r2SCAN run on tetragonal Sn2YGe [P4/mmm, No. 123] finished: mean atomic volume = 23.9 Å³ per atom
HSEsol run on rhombohedral CaSb2Te4 [R-3m, No. 166] finished: mean atomic volume = 31.9 Å³ per atom
r2SCAN run on cubic Cd4RhY [F-43m, No. 216] finished: mean atomic volume = 20.2 Å³ per atom
HSE06+D3 run on monoclinic RuPbO3 [P21/m, No. 11], at 4 GPa finished: mean atomic volume = 12.6 Å³ per atom
HISS run on Ta5WCr4 [P4/mmm] finished: mean atomic volume = 15.0 Å³ per atom
r2SCAN run on TaSbRh6 [P4/mmm], 2 + 2 superlattice finished: mean atomic volume = 14.8 Å³ per atom
r2SCAN+rVV10 run on Sr8SbAs5 [I-4] finished: mean atomic volume = 30.7 Å³ per atom
r2SCAN+rVV10 run on monoclinic Al2Ba3P4 [C2/c, No. 15] finished: mean atomic volume = 27.6 Å³ per atom